Simulation summary

With r2SCAN+U, we obtain for As1 Ge2 Mg4 Ni6 O16 in R3̄m a unit-cell volume (hexagonal axes, 87 atoms) of 873.5 Å³.
Calculations on C4 Cr2 Si1 Ti1 in P3m1 with SevenNet-0 (machine-learned potential) (remark: doubtful: it relaxed to a cell whose proportions differ from the given one's by over 8%) yield a cell volume V (8 atoms) of 86.03 Å³.
Calculations on P2 S6 Zr1 in Fdd2 with PET-MAD-S 1.6 (machine-learned potential) yield a cell volume V of 2015 Å³ and a number of formula units Z of 8.
Calculations on HfPdNiGa in F-43m with MACE-MPA-0 (machine-learned potential) yield a volume of the unit cell (16 atoms) of 246.2 Å³ and a volume per atom of 15.39 Å³.
Calculations on LiFeS2O8 in P21 with PBE+U yield a unit cell volume (Z = 2) of 284.2 Å³ and a volume per atom of 11.84 Å³.
Calculations on MgNd2Ni2 in P4/mbm with PBEsol yield a cell volume of 202.2 Å³ and a number of formula units Z of 2.
Calculations on chalcopyrite silver gallium ditelluride with AM05 yield a volume of the conventional unit cell of 482.2 Å³ and a number of formula units Z of 4.
Calculations on Be1 Ca2 Rh3 in R3̄m with r2SCAN yield a conventional cell volume (hexagonal axes, Z = 3) of 298.4 Å³.
With LDA, we obtain for KNbO2 in R3m a volume of the unit cell (hexagonal axes) of 144.1 Å³, a number of formula units Z of 3 and a volume per atom of 12.01 Å³.
Calculations on As3 In4 N1 in Pmm2 with HSE06 yield a unit cell volume of 196.5 Å³ and a number of formula units Z of 1.
Calculations on InGa5P6 in Cm with PET-MAD-S 1.6 (machine-learned potential) yield a unit-cell volume (24 atoms) of 506.8 Å³ and a volume per atom of 21.12 Å³.
With PBEsol, we obtain for zinc telluride a unit cell volume (8 atoms) of 223.2 Å³.
Calculations on Fe3 Ni3 O8 in Imm2 with MACE-MPA-0 (machine-learned potential) yield a conventional cell volume of 307.3 Å³ and a number of atoms in the cell of 28.
With SevenNet-l3i5 (machine-learned potential), we obtain for Cu3 In2 Rh3 in R3̄m a cell volume (hexagonal axes, 24 atoms) of 366.9 Å³.
With EAM (force field), we obtain for Au7 Pd1 in Fm3̄m a volume of the conventional unit cell of 534.0 Å³ and a number of atoms in the cell of 32.
With r2SCAN+U, we obtain for Ga3 O6 V1 in Ia3̄ a conventional cell volume of 807.2 Å³ and a number of formula units Z of 8.